1. YWN<sub>2</sub> in Pnma: r²SCAN+rVV10 cell volume V 190.2 Å³, number of atoms in the cell 16, volume per atom 11.89 Å³
2. RhNiAl<sub>2</sub> in Fm-3m: r²SCAN cell volume V (16 atoms) 201.8 Å³
3. MgLa<sub>4</sub>Ga in P4/mmm: BEEF-vdW cell volume V (6 atoms) 191.7 Å³
4. SrMgSeTe in R3m: r²SCAN cell volume V (hexagonal axes, 12 atoms) 342.8 Å³
5. GaBP<sub>2</sub> in P-4m2: PBE cell volume V 63.63 Å³, number of atoms in the cell 4
6. Al<sub>2</sub>GaP<sub>2</sub>As in Imm2: PBEsol cell volume V 253.8 Å³, number of formula units Z 2
7. Ca4ZnAg in I422: HSE06 cell volume V 386.6 Å³, number of atoms in the cell 12, volume per atom 32.22 Å³
8. ErMnCo in Imma: r²SCAN cell volume V 197.2 Å³, number of atoms in the cell 12, volume per atom 16.43 Å³
9. ZrAuZn<sub>11</sub> in C2/m: r²SCAN cell volume V 389.5 Å³, number of formula units Z 2, volume per atom 14.98 Å³
10. Hg<sub>2</sub>CdTe<sub>3</sub> in Cc: r²SCAN+rVV10 cell volume V 832.6 Å³, number of atoms in the cell 24
11. L10 FePt: PBEsol cell volume V (Z = 1) 26.82 Å³
12. InGa<sub>3</sub>Al<sub>2</sub>As<sub>6</sub> in Pm: PET-OMat-S (machine-learned potential) cell volume V (Z = 1) 295.6 Å³, volume per atom 24.63 Å³